DFT results

## calcium nickel oxide Ca6Ni5O15 [P21, No. 4]
r2SCAN+U and HSE06 results
second-order elastic constant C46: 4.4 GPa